DFT results

orthorhombic AsCaCdPSr in Cmc2_1, #36; HISS+SOC; conventional cell volume: 514.0 Å³; number of atoms in the cell: 20
monoclinic S2Se2VW in Cm, #8; r2SCAN+rVV10; conventional cell volume (Z = 2): 226.1 Å³
orthorhombic Ni3Sc5Y2 in Cmc2_1, #36; r2SCAN; conventional cell volume: 856.4 Å³; number of atoms in the cell: 40
rhombohedral Li2O6TiW in R3, #146; PET-OMAD-S (machine-learned potential); conventional cell volume (hexagonal axes, Z = 3): 298.4 Å³